{"compound": "Cl", "space_group": "Cmce", "system": "+0.75% uniaxial strain along [100]", "method": "G0W0+BSE", "lowest direct exciton binding energy [eV]": 3.401, "EX (lowest bright state) [eV]": 5.901, "refractive index at 589 nm including excitonic effects": 1.612}
{"compound": "moganite (SiO2)", "space_group": "C2/c, monoclinic", "system": "under +1.5% shear between [010] and [001]", "lab value": "unstrained SiO2 (amorphous, fused silica): refractive index 1.484 (at 313.2 nm); unstrained SiO2 (α-quartz, P3121): exciton binding energy 0.6 eV (single crystal, approximate, absorption edge minus first exciton peak)", "method": "HSE06+BSE", "lowest direct exciton binding energy [eV]": 1.103, "refractive index at 589 nm including excitonic effects": 1.603}
{"compound": "SeO2", "space_group": "Aea2", "method": "HSE06+BSE", "lowest direct exciton binding energy [eV]": 1.461, "EX (lowest bright state) [eV]": 2.003}
{"compound": "BaHfAsPO8", "space_group": "Cm, monoclinic", "system": "+0.8% isotropic strain within the (100) plane", "method": "HSE06+BSE", "lowest direct exciton binding energy [eV]": 1.592, "EX (lowest bright state) [eV]": 4.896, "refractive index at 589 nm including excitonic effects": 1.804}
{"compound": "SnCl3Br", "space_group": "Pmn21, orthorhombic", "method": "HSE06+BSE", "lowest direct exciton binding energy [eV]": 1.914, "EX (lowest bright state) [eV]": 2.967}
{"compound": "ZrTi3O8", "space_group": "Pm", "system": "+2.4% uniaxial strain along [010]", "method": "HSE06+BSE", "lowest direct exciton binding energy [eV]": 0.501, "EX (lowest bright state) [eV]": 3.707, "refractive index at 589 nm including excitonic effects": 2.472}
{"compound": "InSbS3", "space_group": "C2/m, monoclinic", "system": "sheet, 1L", "method": "HSE06+BSE", "lowest direct exciton binding energy [eV]": 0.582, "EX (lowest bright state) [eV]": 1.660}
{"compound": "C3H9IGe", "space_group": "P21/m, monoclinic", "method": "HSE06+BSE", "lowest direct exciton binding energy [eV]": 1.748, "refractive index at 589 nm including excitonic effects": 1.846}
{"compound": "LaYO3", "space_group": "P2/c, monoclinic", "method": "HSE06+BSE", "remark": "doubtful", "lowest direct exciton binding energy [eV]": 0.617, "refractive index at 589 nm including excitonic effects": 2.073}
{"compound": "Li6UO6", "space_group": "R-3m, rhombohedral", "system": "ε_[1-100] = +2%, uniaxial", "method": "HSE06+BSE", "remark": "doubtful", "lowest direct exciton binding energy [eV]": 2.251}
{"compound": "H3PO4", "space_group": "Cm, monoclinic", "system": "under 4 GPa pressure", "lab value": "H3PO4 (P21/c) at ambient pressure: refractive index 1.504 (at 589 nm, middle principal value)", "method": "HSE06+BSE", "lowest direct exciton binding energy [eV]": 1.106, "refractive index at 589 nm including excitonic effects": 1.660}
{"compound": "LiO", "space_group": "P42/mnm", "system": "-1.6% uniaxial strain along [100]", "method": "HSE06+BSE", "lowest direct exciton binding energy [eV]": 3.833, "EX (lowest bright state) [eV]": 4.946}